First-principles data

compound, theory, remark, 300 K min. thermal conductivity (Cahill-Pohl) [W/m·K], high-temperature k_min from the Cahill model [W/m·K], speed of sound (longitudinal) [km/s], transverse sound velocity v_t [km/s]
amorphous Ag₀.₀₅Sb₀.₃₉Se₀.₅₆, r2SCAN+rVV10, a learned potential made the glass; its conductivities tend to be high, 0.26, 0.26, 2.26, 1.15
amorphous Ga–S (30 at.% Ga and 70 at.% S), r2SCAN+rVV10, a learned potential made the glass; its conductivities tend to be high, 0.47, 0.49, 3.47, 1.97
amorphous La₀.₅Sr₀.₅O₁.₂₅, r2SCAN+rVV10, a learned potential made the glass, 0.60, 0.63, 4.03, 2.03
"amorphous zirconium aluminum hafnium yttrium oxynitride (Al/(Zr+Al+Hf+Y) = 0.31, Hf/(Zr+Al+Hf+Y) = 0.11, Y/(Zr+Al+Hf+Y) = 0.11, N/(N+O) = 0.45)", r2SCAN+rVV10, a learned potential made the glass, 1.1, 1.3, 6.31, 3.36
amorphous As–Te (50 at.% As and 50 at.% Te), r2SCAN+rVV10, a learned potential made the glass; its conductivities tend to be high, 0.26, 0.26, 2.24, 1.20
amorphous Sb₀.₅₄Se₀.₄₆, r2SCAN+rVV10, a learned potential made the glass; its conductivities tend to be high, 0.29, 0.29, 2.45, 1.32
amorphous Al₀.₅₁Hf₀.₂₆Y₀.₂₃O₁.₆₃, r2SCAN+rVV10, a learned potential made the glass, 1.1, 1.2, 5.54, 2.98
amorphous Ta₀.₅Ti₀.₃₂Bi₀.₁₈O₂.₁₆, r2SCAN+rVV10, a learned potential made the glass, 0.79, 0.86, 4.21, 2.24
amorphous silicon oxynitride (N/(N+O) = 0.9), r2SCAN+rVV10, a learned potential made the glass, 1.6, 2.4, 10.0, 5.74
amorphous Ge₀.₁₄Sb₀.₁₈Te₀.₅₁Se₀.₁₇, r2SCAN+rVV10, a learned potential made the glass; its conductivities tend to be high, 0.24, 0.24, 2.21, 1.19
amorphous Sb34Ge5Se56S5, r2SCAN+rVV10, a learned potential made the glass; its conductivities tend to be high, 0.26, 0.26, 2.25, 1.18
amorphous Sb₀.₄₃Se₀.₅₇, r2SCAN+rVV10, a learned potential made the glass; its conductivities tend to be high, 0.27, 0.27, 2.30, 1.22
amorphous Al62Si38 oxynitride with 43% N, r2SCAN+rVV10, a learned potential made the glass, 1.4, 2.0, 8.46, 4.74
amorphous Si₀.₇₄Ba₀.₁₅B₀.₁₁O₁.₇₉, r2SCAN+rVV10, a learned potential made the glass, 0.88, 0.97, 4.94, 2.84
glassy 94.7SiO2·5.3La2O3, r2SCAN+rVV10, a learned potential made the glass; the cells have voids, 0.95, 1.1, 5.19, 3.16
amorphous Ge₀.₂₁Te₀.₃₅S₀.₄₄, r2SCAN+rVV10, a learned potential made the glass; the alloy has partly unmixed; its conductivities tend to be high, 0.28, 0.28, 2.38, 1.30
amorphous Sb52Sn12Te36, r2SCAN+rVV10, a learned potential made the glass; its conductivities tend to be high, 0.27, 0.28, 2.49, 1.36
amorphous Zr64Al17Sr14La5 oxynitride with 38% N, r2SCAN+rVV10, a learned potential made the glass, 0.98, 1.1, 5.64, 3.00
"amorphous silicon yttrium oxynitride (Y/(Si+Y) = 0.28, N/(N+O) = 0.48)", r2SCAN+rVV10, a learned potential made the glass, 1.2, 1.5, 7.05, 3.93
"amorphous Si-N-H (19 at.% N and 11 at.% H, balance Si, 2.304 g/cc)", r2SCAN+rVV10, a learned potential made the glass, 1.2, 1.5, 7.71, 4.57
amorphous Ta77Al23 oxide, r2SCAN+rVV10, a learned potential made the glass, 0.77, 0.83, 4.05, 2.26
amorphous Si50Bi39Hf11 oxide, r2SCAN+rVV10, a learned potential made the glass, 0.70, 0.75, 3.71, 2.13
amorphous Ag24Se76, r2SCAN+rVV10, a learned potential made the glass; its conductivities tend to be high, 0.33, 0.34, 2.64, 1.29
amorphous Hf₀.₆₃Ti₀.₂La₀.₁₇O₁.₉₂, r2SCAN+rVV10, a learned potential made the glass, 0.89, 0.98, 4.77, 2.46
amorphous Al₀.₄₈Li₀.₃₅Si₀.₁₇O₁.₂₄, r2SCAN+rVV10, a learned potential made the glass, 1.3, 1.6, 6.80, 3.93
"amorphous aluminum silicon oxynitride (Si/(Al+Si) = 0.4, N/(N+O) = 0.27)", r2SCAN+rVV10, a learned potential made the glass, 1.4, 1.9, 8.12, 4.57
amorphous Al₀.₄₇Hf₀.₃₅Si₀.₁₈O₁.₇₇, r2SCAN+rVV10, a learned potential made the glass, 1.0, 1.2, 5.38, 2.92
amorphous Zn54Ge30Sn16 oxide, r2SCAN+rVV10, a learned potential made the glass, 0.94, 1.1, 4.96, 2.58
amorphous Ta88Sc12 oxide, r2SCAN+rVV10, a learned potential made the glass, 0.77, 0.82, 4.03, 2.21
"amorphous silicon aluminum oxynitride (Al/(Si+Al) = 0.49, N/(N+O) = 0.12)", r2SCAN+rVV10, a learned potential made the glass, 1.3, 1.6, 7.17, 4.08
amorphous Ga₀.₁₄Ge₀.₁₁S₀.₇₅, r2SCAN+rVV10, a learned potential made the glass; its conductivities tend to be high, 0.38, 0.39, 2.89, 1.61
amorphous Ge₀.₂₇As₀.₁₉Te₀.₅₄, r2SCAN+rVV10, a learned potential made the glass; its conductivities tend to be high, 0.27, 0.27, 2.34, 1.28